We ran HSE on a nearest-neighbor Al$_\text{Ti}$–H$_\text{i}$ pair in antiferrodistortive SrTiO$_{3}$ (remark: sensitive to the host's soft mode; the perfect host can distort, which the reference lacks) and found that its transition level above valence band (+1/0) is 0.39 eV.
When a nearest-neighbor Ag$_\text{Zn}$–Li$_\text{i}$ pair in wurtzite ZnO is calculated with HSE, the transition level above valence band (+1/0) is 0.61 eV and the transition level below conduction band (+1/0) is 1.92 eV.
When Mg$_{3}$(SO$_{4}$)$_{2}$(OH)$_{2}$ (space group P4$_{3}$2$_{1}$2, tetragonal) is calculated with r²SCAN, the electron mass (in the ab plane) is 0.50 m_e and the electron mass (along c) is 0.53 m_e.
We ran r2SCAN+U+rVV10 on Rb$_{2}$NaVI$_{6}$ (space group C2/m, monoclinic) and found that its electron density of states mass is 4.1 m_e, its effective density of conduction states at 300 K is 2.1e+20 per cm³, its distance to the next conduction band of its spin is 0.81 eV, its distance to the conduction bottom of the other spin is 1.27 eV, its hole mass is 1.4 m_e and its hole density of states mass is 1.8 m_e.
When Cr$_{4}$Mn (space group I4/m, tetragonal) is calculated with r²SCAN, the field gradient Vzz (Cr) is 0.31 ×10²¹ V/m², the field gradient's asymmetry (Cr) is 0.95, the quadrupole coupling size (Cr) is 1.12 MHz, the highest NQR line (Cr) is 0.641 MHz, the field gradient Vzz (Mn) is 0.99 ×10²¹ V/m² and the field gradient's asymmetry (Mn) is 0.00.
We ran r²SCAN on Ti$_{5}$Co (space group P6$_{3}$/mmc, hexagonal) and found that its mean Bader charge (Ti) is 0.45 e and its mean Bader charge (Co) is -2.18 e.
We ran GGA-PBEsol on the (001) surface of Ti8In (space group I4/mmm) (7.8 Å film) and found that its density of states within about 0.2 eV of the Fermi level is 1.486 states/eV per atom.
We ran r2SCAN+rVV10 on RbNdMnTe$_{3}$ (space group Cmcm, orthorhombic) and found that its hole mass (along a) is 0.67 m_e, its hole mass (along b) is 1.3 m_e and its hole mass (along c) is 4.9 m_e.
We ran r2SCAN+rVV10 on a PbSnP$_{4}$N$_{8}$(010) slab (space group Cm, monoclinic) and found that its work function is 5.3 eV.
When full-Heusler Li$_{2}$TlBi is calculated with r²SCAN, the energy above hull is 12 meV/atom, the cohesive energy is 2.30 eV/atom, the density is 7.75 g/cm³ and the formation energy with spin-orbit coupling is -0.401 eV/atom.
When Gd$_{2}$YPt$_{2}$CuIn$_{3}$ (space group Amm2, orthorhombic) is calculated with r²SCAN, the plasma frequency is 3.18 eV, the rms Fermi velocity is 3.76 ×10⁵ m/s, the resistivity times mean free path is 21.3 ×10⁻¹⁶ Ω m², the lowest plasma frequency is 2.48 eV, the highest plasma frequency is 4.11 eV and the resistivity times mean free path along best axis is 15.1 ×10⁻¹⁶ Ω m².
We ran r2SCAN+rVV10 on BaSrSiSe$_{4}$ (space group P2$_{1}$/m, monoclinic) and found that its bulk over shear modulus is 2.17, its longitudinal sound speed is 3.47 km/s, its transverse sound speed is 1.86 km/s, its mean sound speed is 2.07 km/s, its Debye temperature is 201 K and its minimum lattice thermal conductivity is 0.42 W/(m K).
When La$_{2}$TiCuAs$_{2}$O$_{2}$ (space group P-4m2, tetragonal) is calculated with r²SCAN, the calculated band gap is 0.0 eV.
We ran r2SCAN+rVV10 on Rb$_{6}$AuBr$_{2}$Cl$_{3}$ (space group C2/m, monoclinic) and found that its calculated band gap is 3.8 eV.
When Al$_\text{Mg}$ in Mg$_{3}$ZnO$_{4}$ (space group P4/mmm, tetragonal) (Wyck. 1a, frac. coords. 0 0 0, most defect-favoring growth limit) is calculated with r2SCAN with HSE06 band edges, the formation energy with Fermi level at valence band top (charge +1) is -2.07 eV and the formation energy with Fermi level at valence band top (charge 0) is 2.42 eV.
When a random mixed crystal of Sb$_{1.25}$In$_{0.75}$S$_{3}$ (space group Pnma, orthorhombic) is calculated with HSE (remark: The cell didn't keep the structure that is given, since its atoms moved up to 1.2 Å from their sites, so its values are those of a distorted form), the calculated band gap is 1.7 eV.
We ran GGA-PBEsol on Y$_\text{In}$ in In$_{6}$GaN$_{7}$ (space group R-3, rhombohedral) (1/12 substitution) and found that its substitution energy is -4.2 eV.
When Ac$_{2}$HfN$_{2}$Se$_{2}$ (space group I4/mmm, tetragonal) is calculated with revTPSS, the calculated band gap is 1.1 eV.
When Na$_{2}$MgIBr$_{3}$ (space group Immm, orthorhombic) (under 1.5 GPa) is calculated with HSE, the calculated band gap is 4.2 eV.
When Ca2PtZn (space group P4/mmm) is calculated with r²SCAN, the states at the Fermi level is 0.50 per eV per atom.
We ran r²SCAN on La5Ti5O17 (space group Pnnm) and found that its magnetisation is 0.008 T and its spin polarisation at Fermi level is 7 %.
We ran r²SCAN on a dilute solid solution of zinc in Ti$_{6}$CN (space group P-31c, trigonal) and found that its heat of solution of Zn is 1.48 eV, its heat of solution of Zn at saturation is 2.10 eV and its change of volume by one atom of Zn is 11.8 Å³.
When LaBi$_{4}$Fe$_{5}$O$_{15}$ (space group P1, triclinic) is calculated with r2SCAN+U, the nearest neighbours (Fe–O) is 1.94 Å, the nearest neighbours (Bi–O) is 2.26 Å and the nearest neighbours (La–O) is 2.41 Å.
We ran HSEsol on TiNbMoCu (space group F-43m) (+1% biaxial strain in the (001) plane) and found that its lowest optical phonon at the zone centre (negative if imaginary) is 175.1 cm⁻¹.
When In5GaAs6 (space group P31m) is calculated with HSE, the calculated band gap is 0.5 eV.
We ran r2SCAN+D3(BJ) on a Mg$_{5}$Sb(100) slab (space group Cmmm, orthorhombic) (d$_{slab}$ = 6.6 Å) and found that its surface energy is 0.8 J/m2.
When LuNiGa$_{2}$ (space group Cmcm, orthorhombic) is calculated with GGA-PBEsol, the calculated band gap is 0.0 eV.
When Bi$_{4}$In$_{8}$Ga$_{4}$O$_{21}$ (space group Cm, monoclinic) (wavelength: 633, thickness: 10) is calculated with r²SCAN, the redness a* is -16, the yellowness b* is -10, the chroma C* is 19, the share of sunlight that a flat surface absorbs is 55 %, the transmittance of daylight through a film 10 nm thick is 80 % and the width of the hyperbolic range of photon energy is 0.65 eV.
When an isolated sheet of ZrSnS$_{4}$ (space group C2/m, monoclinic) (1 monolayer) is calculated with HSE06+D3(BJ), the mean electron effective mass is 0.84 m_e.
We ran r2SCAN+rVV10 on Y$_{3}$Se$_{2}$S$_{2}$ (space group C2/m, monoclinic) and found that its unscreened plasma energy of free electrons is 3.21 eV, its least unscreened plasma energy over polarisations is 2.87 eV, its lowest plasmon is 1.52 eV, its width of clear window above plasmon is 1.58 eV, its sunlight absorbed by an opaque piece is 69 % and its daylight through a 10 nm film is 90 %.
We ran r²SCAN on Ba$_{3}$MgPu$_{2}$O$_{9}$ (space group P-3m1, trigonal) and found that its energy above hull is 5 meV/atom, its cohesive energy is 5.79 eV/atom, its density is 7.72 g/cm³ and its formation energy with spin-orbit coupling is -3.186 eV/atom.
When the (211) surface of Li3LaTi2Nb2O12 (space group Pn-3) is calculated with r²SCAN (remark: perhaps lowered by a distortion), the surface energy is 1.3 J/m2.